Simulation summary

r²SCAN gives the dilute limit of Cu doping in Hf$_{3}$Ta$_{3}$C$_{5}$ (Cm) an enthalpy of solution of Cu of 3.39 eV, a Cu solution enthalpy at saturation of 3.39 eV, a change in supercell volume due to one Cu atom of -1.6 Å3 and an enthalpy of solution at saturation relative to that from the pure element of 0.00 eV. r²SCAN predicts that Zr$_{3}$Ni$_{3}$Sb$_{4}$ (I$\bar{4}$3d) has a phonon free energy F$_{ph}$(50 K) of 29 meV per atom, a phonon free energy F$_{ph}$(100 K) of 25 meV per atom, a phonon free energy F$_{ph}$(200 K) of 6 meV per atom, a phonon free energy F$_{ph}$(298 K) of -24 meV per atom, a phonon free energy F$_{ph}$(600 K) of -161 meV per atom and a phonon free energy F$_{ph}$(1000 K) of -401 meV per atom. r2SCAN and r2SCAN+rVV10 gives Ca$_{2}$Sb$_{2}$S$_{5}$ (P2$_{1}$/c) a highest longitudinal-optic (LO) polar mode frequency of 355 cm-1. r²SCAN gives Sr$_{5}$Bi$_{3}$ (P6$_{3}$/mcm) a shear modulus μ of 20 GPa and a Young modulus of 49 GPa. r²SCAN predicts that ordered AgFeRh$_{4}$Al$_{0.5}$Ga$_{1.5}$ (I4/mmm) (remark: doubtful: it includes the strain energy of another functional's geometry) has an energy of mixing ΔE$_{mix}$ (reference states: AgFeRh$_{4}$Al$_{2}$ and AgFeRh$_{4}$Ga$_{2}$, both in space group P4/mmm) of -4.774 meV per atom. r2SCAN+rVV10 gives AsP (P2/m) an absorptive part of the interband relative permittivity at 3 eV of 16 and an absorptive part of the interband relative permittivity at 5 eV of 16. r²SCAN predicts that Y2Pt (Pnma) has an absorptive part of the interband relative permittivity at 3 eV of 6.9 and an absorptive part of the interband relative permittivity at 5 eV of 10. r²SCAN predicts that ScHf$_{3}$Ir$_{2}$ (Pmc2$_{1}$) has a shortest Hf–Ir bond length of 2.63 Å and a shortest Sc–Ir bond length of 2.66 Å. RPA+ on r2SCAN's orbitals predicts that interstitial Cu (Cu$_{i}$) diffusion in rhombohedral LAO (q = +1) (remark: this method missed its lab check) has an activation energy for 3D migration of 1.19 eV. r2SCAN+rVV10 and r2SCAN gives CdZn4Te4Se (Imm2) a largest thickness-shear coupling k² of 0.0 %, a largest thin-film piezoelectric coefficient e$_{31}$,f of 0.01 C/m2 and a (e$_{31}$,f²/ε)_max of 0 GPa. r2SCAN+rVV10 predicts that calcium tungsten oxide (CaWO$_{4}$) (I4$_{1}$/a) has a density ρ of 6.24 g/cm^3, a decomposition energy (negative if stable) of -135 meV per atom and an atomization energy per atom of 6.58 eV atom⁻¹. In experiments on it, the density is 6.1 g/cm³ (scheelite, single crystal). r2SCAN + SOC predicts that valence-band holes in Sr$_{2}$ZnTeO$_{6}$ (C2/m) has a Seebeck coefficient S at T = 900 K and doping concentration 1e+18 cm⁻³ of 840 μV/K, a Seebeck coefficient S at T = 900 K and doping concentration 1e+19 cm⁻³ of 641 μV/K, a Seebeck coefficient S at T = 900 K and doping concentration 1e+20 cm⁻³ of 443 μV/K and a Seebeck coefficient S at T = 900 K and doping concentration 1e+21 cm⁻³ of 247 μV/K. r²SCAN predicts that Ti5Co (Cmcm) has a shear modulus μ of 48 GPa and a Young modulus of 128 GPa. r2SCANh predicts that Ba$_{2}$SrMoO$_{6}$ (P2$_{1}$/c) has a computed bandgap energy of 3.45 eV. HSE06 + SOC predicts that electrons in InPSeS3 (P1) has a Seebeck coefficient S at T = 900 K and doping concentration 1e+18 cm⁻³ of -707 μV/K, a Seebeck coefficient S at T = 900 K and doping concentration 1e+19 cm⁻³ of -509 μV/K, a Seebeck coefficient S at T = 900 K and doping concentration 1e+20 cm⁻³ of -314 μV/K and a Seebeck coefficient S at T = 900 K and doping concentration 1e+21 cm⁻³ of -141 μV/K. GGA-PBEsol predicts that VPd$_{7}$ (I4/mmm) (+1% (110) biaxial strain) has an E$_{strain}$ of 3.265 meV per atom and a mean in-plane stress (negative in compression) of 3.590 GPa. r²SCAN predicts that Y$_{2}$MnPt$_{3}$Si$_{4}$ (P$\bar{4}$m2) has a net magnetization of 0.00 Bohr magnetons per atom. r2SCAN+rVV10 gives GeSCl2 (Pnna) a m$_{e}$* (DOS) of 0.67 m_e, a N$_{C}$ (300 K) of 1.4e+19 cm⁻³, an E$_{CB2}$ − E$_{CB1}$ of 0.00 eV, a m$_{h}$ of 4.0 m_e, a hole density-of-states effective mass of 5.3 m_e and a valence band effective density of states N$_{v}$ at 300 K of 3.1e+20 cm⁻³. r2SCAN + SOC predicts that holes in Sr4Hf3TiO12 (P-1) has a Seebeck coefficient S at T = 300 K and doping concentration 1e+18 cm⁻³ of 737 μV/K, a Seebeck coefficient S at T = 300 K and doping concentration 1e+19 cm⁻³ of 539 μV/K, a Seebeck coefficient S at T = 300 K and doping concentration 1e+20 cm⁻³ of 344 μV/K and a Seebeck coefficient S at T = 300 K and doping concentration 1e+21 cm⁻³ of 168 μV/K. r²SCAN predicts that the 193Ir Mössbauer resonance in MgNiIr$_{4}$Ga$_{2}$ (P4/mmm) has an Ir isomer shift relative to Ir metal of -0.83 mm/s. r2SCAN+rVV10 predicts that orthorhombic digallium triselenide has an rms displacement of Ga along the a axis at 298 K of 0.103 Å, a Ga rms displacement from equilibrium along b, ⟨u_b²⟩^(1/2), at 298 K of 0.105 Å, a 298 K rms displacement ⟨u_c²⟩^(1/2) of gallium atoms of 0.106 Å, an rms displacement of Se along the a axis at 298 K of 0.113 Å, a Se rms displacement from equilibrium along b, ⟨u_b²⟩^(1/2), at 298 K of 0.104 Å and a 298 K rms displacement ⟨u_c²⟩^(1/2) of selenium atoms of 0.099 Å. r2SCAN+rVV10 gives Ni$_{2}$PtSe$_{6}$ (C2/m) a mean atomic volume of 19.0 Å³ per atom. r²SCAN gives interstitial N in Sr$_{2}$Al$_{3}$ (Fdd2) a M$_{tot}$(host cell + one N atom) − M$_{tot}$(host cell) of -0.62 μB. r²SCAN gives ThCd$_{2}$ (P6/mmm) (remark: metallic, and in good metals electrons carry most of the heat) a bulk/shear modulus ratio of 1.87, a speed of longitudinal sound waves of 3.51 km/s, a sound velocity v$_{T}$ (shear mode) of 1.96 km/s, an average speed of sound of 2.19 km/s, a Θ$_{D}$ of 221 K and a minimum lattice contribution to the thermal conductivity of 0.48 W m-1 K-1.